Calculated properties

formula & space group & functional & result \\
\hline
Hg2SeTe & P-4m2 & Stillinger-Weber (force field) & unit cell volume 123.4 Å³; number of atoms in the cell 4 \\
SiSn & Imm2 & PBEsol & unit cell volume (12 atoms) 320.7 Å³ \\